formula, symmetry, method, "cell volume (hexagonal axes, Z = 3) [Å³]"
MnV2RuO6, R3, r²SCAN, 304.3